Computed values

r2SCAN predicts that Sn₃RuSr (I4mm) has a mean atomic volume of 25.9 Å³ per atom.
r2SCAN predicts that Np₃TlK₄O₁₂ (Im3̄m) has a mean atomic volume of 15.9 Å³ per atom.
BEEF-vdW predicts that MoAl₃C₄ (R3̄m) has a mean atomic volume of 9.9 Å³ per atom.
r2SCAN gives Mo₃BN₅ (P1̄) a mean atomic volume of 10.1 Å³ per atom.
PBEsol predicts that CsVTe2 (C2/c) has a mean atomic volume of 37.3 Å³ per atom.
r2SCAN predicts that Pb₃SnIr₂ (Pn3̄m) has a mean atomic volume of 23.7 Å³ per atom.
HSE06 predicts that Ga₂Sr₆O (Fm3̄m) has a mean atomic volume of 32.6 Å³ per atom.
r2SCAN gives PdCaN (P4₂/mmc) a mean atomic volume of 16.6 Å³ per atom.